{"compound": "C₃H₁₈ClLaNO₁₃P₃", "space_group": "Cc, No. 9", "method": "r2SCAN+rVV10", "number of electrons in occupied 2p states per O atom": 5.0, "band center ε_2p − E_VBM of occupied O states [eV]": -2.65, "number of electrons in occupied 3p states per Cl atom": 5.6, "band center ε_3p − E_VBM of occupied Cl states [eV]": -0.59}
{"compound": "Sm₂MnGa₆", "space_group": "Fm3̄m, No. 225", "method": "r2SCAN", "number of electrons in occupied 5d states per Sm atom": 2.3, "mean energy of the filled samarium 5d states measured from the Fermi level [eV]": -2.61, "number of electrons in occupied 3d states per Mn atom": 5.7, "mean energy of the filled manganese 3d states measured from the Fermi level [eV]": -2.60, "number of electrons in occupied 4s states per Ga atom": 1.1, "mean energy of the filled gallium 4s states measured from the Fermi level [eV]": -6.41}
{"compound": "CoFe2V3(PO4)6", "space_group": "P1", "method": "r2SCAN+U", "number of electrons in occupied 3d states per Co atom": 7.1, "band center ε_3d − E_VBM of occupied Co states [eV]": -2.19, "number of electrons in occupied 3d states per Fe atom": 6.1, "band center ε_3d − E_VBM of occupied Fe states [eV]": -3.59, "number of electrons in occupied 3d states per V atom": 2.9, "band center ε_3d − E_VBM of occupied V states [eV]": -4.22}
{"compound": "Li₄P₄O₈N₄H₄·4H₂O", "space_group": "P1̄, No. 2", "method": "r2SCAN", "number of electrons in occupied 1s states per H atom": 0.4, "band center ε_1s − E_VBM of occupied H states [eV]": -7.25}
{"compound": "CeIn2GaI6", "space_group": "R3", "method": "r2SCAN+U", "number of electrons in occupied 5d states per Ce atom": 1.7, "number of electrons in occupied 4f states per Ce atom": 1.2, "band center ε_4f − E_VBM of occupied Ce states [eV]": -0.40, "number of electrons in occupied 5s states per In atom": 2.0, "band center ε_5s − E_VBM of occupied In states [eV]": -2.69, "number of electrons in occupied 5p states per In atom": 0.9}
{"compound": "Ag₄AuIn", "space_group": "Cmmm, No. 65", "method": "r2SCAN", "number of electrons in occupied 4d states per Ag atom": 9.9, "mean energy of the filled silver 4d states measured from the Fermi level [eV]": -4.87, "number of electrons in occupied 5d states per Au atom": 9.7, "mean energy of the filled gold 5d states measured from the Fermi level [eV]": -4.76, "number of electrons in occupied 5s states per In atom": 1.4, "mean energy of the filled indium 5s states measured from the Fermi level [eV]": -5.83}
{"compound": "EuIn2", "space_group": "P63/mmc", "method": "r2SCAN", "number of electrons in occupied 5d states per Eu atom": 1.6, "mean energy of the filled europium 5d states measured from the Fermi level [eV]": -2.79, "number of electrons in occupied 4f states per Eu atom": 6.9, "mean energy of the filled europium 4f states measured from the Fermi level [eV]": -0.37, "number of electrons in occupied 5s states per In atom": 1.0, "mean energy of the filled indium 5s states measured from the Fermi level [eV]": -6.00}
{"compound": "KIn₂F₇", "space_group": "Immm, No. 71", "method": "r2SCAN", "number of electrons in occupied 2p states per F atom": 5.7, "band center ε_2p − E_VBM of occupied F states [eV]": -1.54}